Simulation summary

Task: estimate the r²SCAN+rVV10 result for TlPdPS4 [I4/mcm].
Answer: calculated smallest same-k valence-to-conduction gap with SOC 1.63 eV

Q: What does r²SCAN+rVV10 give for Tl2SnCl2F2 [#139]?
A: The calculated smallest same-k valence-to-conduction gap with SOC is 1.91 eV.

Task: estimate the DFT-r2SCAN result for PbBPO5 [#152].
Answer: calculated smallest same-k valence-to-conduction gap with SOC 4.60 eV

Q: What does r²SCAN+rVV10 give for Li2CuTaSe4 [#111]?
A: The calculated smallest same-k valence-to-conduction gap with SOC is 2.39 eV.

Task: estimate the DFT-r2SCAN result for BaTa2O6 [#123].
Answer: calculated smallest same-k valence-to-conduction gap with SOC 2.92 eV
In experiments on BaTa2O6 (tetragonal, P4/mbm), the band gap is 3.8 eV.